{"compound": "orthorhombic MnCr2O5", "space_group": "Cmcm, #63", "method": "r²SCAN+rVV10", "density [g/cm³]": 4.76, "energy above competing phases [meV/atom]": 80, "cohesive energy [eV/atom]": 5.40}
{"compound": "amorphous Sn0.54Ga0.23In0.14Zn0.09O1.725", "method": "r²SCAN+rVV10", "remark": "a learned potential made the glass", "density [g/cm³]": 6.37}
{"compound": "orthorhombic Sc4PdAg", "space_group": "Cmmm, #65", "method": "r²SCAN", "density [g/cm³]": 5.129, "mean distance to the nearest neighbour [Å]": 2.882, "lattice constant a [Å]": 4.655, "lattice constant b [Å]": 11.72, "lattice constant c [Å]": 4.677, "mean distance from the Sc site to its 12 nearest neighbours [Å]": 3.192}
{"compound": "monoclinic Ti2Nb2In", "space_group": "C2/m, #12", "method": "r²SCAN", "density [g/cm³]": 7.12}
{"compound": "triclinic Rh2SiSe5", "space_group": "P-1, #2", "method": "r²SCAN+rVV10", "density [g/cm³]": 6.40, "energy above competing phases [meV/atom]": 118, "cohesive energy [eV/atom]": 4.17}
{"compound": "BaCaY2O8", "space_group": "Cm", "method": "r²SCAN", "density [g/cm³]": 4.529, "mean distance to the nearest neighbour [Å]": 1.957, "lattice constant a [Å]": 14.69, "lattice constant b [Å]": 3.784, "lattice constant c [Å]": 6.919, "β of the conventional cell [°]": 112.8}
{"compound": "amorphous Si0.68Ca0.32OxNy (N/(N+O) = 0.58)", "method": "r²SCAN+rVV10", "remark": "a learned potential made the glass", "density [g/cm³]": 2.94}
{"compound": "orthorhombic Sm2BeO4", "space_group": "Pna21, #33", "method": "GGA-PBEsol", "density [g/cm³]": 7.73}
{"compound": "H", "space_group": "I4/mmm", "system": "at 2 GPa", "method": "HSE06+D3", "density [g/cm³]": 0.222, "lab value": "H2 (solid, P63/mmc) at ambient pressure: density = 89 kg/m³ (solid at low temperature)"}
{"compound": "CrNi2S4", "space_group": "P-1", "method": "GGA-PBEsol", "remark": "not the ground state", "density [g/cm³]": 4.965, "mean distance to the nearest neighbour [Å]": 2.235, "lattice constant a [Å]": 3.585, "lattice constant b [Å]": 5.604, "lattice constant c [Å]": 5.695, "mean distance from the Ni site to its 9 nearest neighbours [Å]": 2.589}
{"compound": "cubic CaF2", "space_group": "Fm-3m, #225", "system": "relaxed from Immm", "method": "r²SCAN", "density [g/cm³]": 3.201, "mean distance to the nearest neighbour [Å]": 2.361, "lattice constant a [Å]": 5.451, "shortest distance from Ca to another atom [Å]": 2.361, "lab value": "density = 3.18 g/cm³ (CaF2 type), a = 5.46 Å (cubic)"}
{"compound": "amorphous Si0.49Y0.3Al0.21OxNy (N/(N+O) = 0.18)", "method": "r²SCAN+rVV10", "remark": "a learned potential made the glass", "density [g/cm³]": 3.57}